{"formula": "Ta2Ni9Bi", "sg": "I4/mmm", "xc": "r²SCAN", "G-modulus [GPa]": 77, "Young's modulus (Y) [GPa]": 204}
{"formula": "LiVO3", "sg": "R3c", "xc": "r²SCAN", "G-modulus [GPa]": 46, "Young's modulus (Y) [GPa]": 121}
{"formula": "Fe2TaSi", "sg": "Fm-3m", "xc": "GGA-PBE", "G-modulus [GPa]": 95, "Young's modulus (Y) [GPa]": 251}
{"formula": "TiNiAs", "sg": "P4/nmm", "xc": "r²SCAN", "G-modulus [GPa]": 70, "Young's modulus (Y) [GPa]": 184}
{"formula": "BaC2O2N2", "sg": "R-3", "xc": "r2SCAN+rVV10", "G-modulus [GPa]": 14.1, "Young's modulus (Y) [GPa]": 38.7}
{"formula": "cubic CsSnCl3", "xc": "r²SCAN", "G-modulus [GPa]": 11, "Young's modulus (Y) [GPa]": 29}
{"formula": "Sr3Pd4Pt2Zn6", "sg": "I4/mmm", "xc": "r2SCAN+rVV10", "G-modulus [GPa]": 27, "Young's modulus (Y) [GPa]": 74}
{"formula": "CoO2H", "sg": "Pnnm", "xc": "GGA-PBE", "G-modulus [GPa]": 136, "Young's modulus (Y) [GPa]": 342}